DFT results

cubic HfZrW₄ in F4̄3m, No. 216 was studied in DFT-r2SCAN, where its unit cell volume equals 439.2 Å³, its number of formula units Z equals 4 and its volume per atom equals 18.30 Å³.

hexagonal ZrRuSi in P6̄2m, No. 189 was studied in SG4, where its unit-cell volume equals 140.2 Å³ and its number of atoms in the cell equals 9.

Within MACE-MPA-0+D3(BJ) (machine-learned potential), triclinic C₁₂H₁₀P₂Te₂ in P1, No. 1 (remark: doubtful: it relaxed to a cell whose proportions differ from the given one's by over 8%) is found to have a cell volume V of 366.2 Å³ and a number of atoms in the cell of 26.

Within DFT-r2SCAN, hexagonal La₃CuGeSe₇ in P6₃, No. 173 is found to have a cell volume of 623.2 Å³ and a number of atoms in the cell of 24.

AlB2-type HoB₂ was studied in rev-vdW-DF2, where its conventional cell volume equals 35.37 Å³, its number of atoms in the cell equals 3 and its volume per atom equals 11.79 Å³.

Within DFT-r2SCAN, orthorhombic Ca₂La₃Ge₅ in Cmcm, No. 63 is found to have a unit cell volume (Z = 4) of 1045 Å³ and a volume per atom of 26.13 Å³.

Within DFT-PBE, hexagonal Ho₂Mn₁₂GaGe₁₁ in P6mm, No. 183 is found to have a volume of the conventional unit cell (Z = 1) of 377.3 Å³.

monoclinic ordered Cs₀.₅Rb₀.₅InI₃ in Cm, No. 8 was studied in PET-OMAD-S+D3(BJ) (machine-learned potential), where its unit cell volume equals 876.6 Å³, its number of atoms in the cell equals 20 and its volume per atom equals 43.83 Å³.

Within r2SCAN+D3(BJ), TePCl in P3m1 is found to have a unit-cell volume of 74.16 Å³, a number of atoms in the cell of 3 and a volume per atom of 24.72 Å³.

hexagonal Ti₄ZnSbN₂ in P6̄m2, No. 187 was studied in DFT-r2SCAN, where its unit cell volume (Z = 1) equals 110.2 Å³ and its volume per atom equals 13.77 Å³.

Within HISS, tetragonal SrTiPt₂Ga in I4̄m2, No. 119 is found to have a unit cell volume (10 atoms) of 199.9 Å³ and a volume per atom of 19.99 Å³.

Within HSE06+D3, triclinic C₁₂H₁₂N₂Se₂ in P1̄, No. 2 is found to have a unit cell volume (Z = 1) of 304.9 Å³ and a volume per atom of 10.89 Å³.